Simulation summary

- PbLuCuSe₂S (space group Pnma): r²SCAN magnetic moment 0.00 μB per formula unit
- BaMgPoTe (space group I2₁2₁2₁): HSEsol magnetic moment 0.00 μB per formula unit